r²SCAN predicts that stannite Ag2CdGeSe4 (I-42m) has a D_calc of 5.62 g/cm³, an energy relative to the most stable decomposition products of 10 meV/atom and an energy of cohesion of 2.97 eV/atom.